DFT results

At the DFT-r2SCAN level, Cu2SiP2 (I-42d) shows a volume of the unit cell of 313.0 Å³ and a number of atoms in the cell of 20.